DFT results

r2SCAN+rVV10 gives C10H20MgO12 (space group P-1) a ΔE(VB1–VB2) of 1.39 eV.